{"compound": "SrRu₃O₉", "space_group": "P2₁/m, monoclinic", "system": "(021)-oriented surface, top layer half a plane of O, then O, O, Ru₂O, 3 O, O, SrO, 2 Ru, SrO, O, 3 O, Ru₂O, O, O, 2 O and O", "method": "r²SCAN", "outward relaxation of surface O atoms relative to the slab center [Å]": -0.42}
{"compound": "ScHCl", "space_group": "R-3m, rhombohedral", "system": "(0001)-oriented surface, top layer Cl, then Sc", "method": "r²SCAN+rVV10", "outward relaxation of surface Cl atoms relative to the slab center [Å]": 0.00}
{"compound": "YCoC", "space_group": "P4₂/mmc, tetragonal", "system": "(001)-oriented surface, top layer half a plane of Y, then CoC", "method": "r²SCAN", "outward relaxation of surface Y atoms relative to the slab center [Å]": -0.26}
{"compound": "LaSeCl", "space_group": "Pnma, orthorhombic", "system": "(100)-oriented surface, top layer Se, then Cl", "method": "r²SCAN+rVV10", "outward relaxation of surface Se atoms relative to the slab center [Å]": -0.65}
{"compound": "SrHfPt", "space_group": "P4/nmm, tetragonal", "system": "(103)-oriented surface, top layer Sr, then HfPt", "method": "r²SCAN", "outward relaxation of surface Sr atoms relative to the slab center [Å]": -0.12}
{"compound": "Y10Ga3Sb3", "space_group": "P-62m", "system": "(10-10) surface, ending in GaSb over 2 Y", "method": "r²SCAN", "outward relaxation of surface Ga atoms relative to the slab center [Å]": -0.18, "outward relaxation of surface Sb atoms relative to the slab center [Å]": 0.05}
{"compound": "Mg₅NiO₆", "space_group": "C2/m, monoclinic", "system": "(131)-oriented surface, top layer Mg₅NiO₆, then Mg₅NiO₆", "method": "r²SCAN+U", "outward relaxation of surface O atoms relative to the slab center [Å]": 0.02, "outward relaxation of surface Mg atoms relative to the slab center [Å]": -0.02, "outward relaxation of surface Ni atoms relative to the slab center [Å]": -0.05}
{"compound": "Y₂NS", "space_group": "R-3m, rhombohedral", "system": "(0001)-oriented surface, top layer half a plane of S, then Y", "method": "r²SCAN", "outward relaxation of surface S atoms relative to the slab center [Å]": -0.12}
{"compound": "Ba₅Ru₂O₉(O₂)", "space_group": "C2/c, monoclinic", "system": "(110)-oriented surface, top layer Ba (out of Ba₃Ru₂), then O, half a plane of O, 2 O, Ba₂Ru₂ (out of Ba₃Ru₂) and 2 O", "method": "r²SCAN", "outward relaxation of surface Ba atoms relative to the slab center [Å]": -0.33}
{"compound": "cubic spinel ZnIn₂O₄", "system": "(100)-oriented surface, top layer half a plane of Zn, then In₂O₄", "method": "r²SCAN", "outward relaxation of surface Zn atoms relative to the slab center [Å]": -0.87}
{"compound": "NdMgPt", "space_group": "P-62m", "system": "(10-10) surface, ending in Nd over Pt", "method": "r²SCAN", "outward relaxation of surface Nd atoms relative to the slab center [Å]": -0.14}
{"compound": "fluorite-type PtGa₂", "space_group": "Fm-3m, cubic", "system": "(110)-oriented surface, top layer half a plane of PtGa₂, then PtGa₂", "method": "r²SCAN", "outward relaxation of surface Pt atoms relative to the slab center [Å]": -0.13, "outward relaxation of surface Ga atoms relative to the slab center [Å]": -0.12}
{"compound": "1T-VSe₂", "space_group": "P-3m1, trigonal", "system": "(0001)-oriented surface, top layer Se, then V", "method": "r²SCAN+rVV10", "outward relaxation of surface Se atoms relative to the slab center [Å]": 0.01}
{"compound": "BaReH9", "space_group": "P63/mmc", "system": "(10-10) surface, ending in H over 4 H, Re and 2 H", "method": "r²SCAN", "outward relaxation of surface H atoms relative to the slab center [Å]": -0.27}
{"compound": "Zr₂VFe₃", "space_group": "R-3m, rhombohedral", "system": "(01-12)-oriented surface, top layer half a plane of VFe, then Zr", "method": "r²SCAN", "outward relaxation of surface Fe atoms relative to the slab center [Å]": -0.33, "outward relaxation of surface V atoms relative to the slab center [Å]": -0.07}
{"compound": "Ta4MoC4", "space_group": "I4/m", "system": "(001) surface, ending in Ta4MoC4 over Ta4MoC4", "method": "r²SCAN", "outward relaxation of surface Ta atoms relative to the slab center [Å]": -0.12, "outward relaxation of surface Mo atoms relative to the slab center [Å]": -0.15, "outward relaxation of surface C atoms relative to the slab center [Å]": 0.08}
{"compound": "BaBiO₂I", "space_group": "Cmcm, orthorhombic", "system": "(010)-oriented surface, top layer half a plane of I, then Ba and Bi", "method": "r²SCAN", "outward relaxation of surface I atoms relative to the slab center [Å]": -0.25}
{"compound": "Th₆Mg₂₃", "space_group": "Fm-3m, cubic", "system": "(110)-oriented surface, top layer half a plane of Mg, then 2 Mg", "method": "r²SCAN", "outward relaxation of surface Mg atoms relative to the slab center [Å]": -0.17}
{"compound": "LaRh₂Ge₂", "space_group": "I4/mmm, tetragonal", "system": "(101)-oriented surface, top layer half a plane of La, then Rh", "method": "r²SCAN", "outward relaxation of surface La atoms relative to the slab center [Å]": -0.22}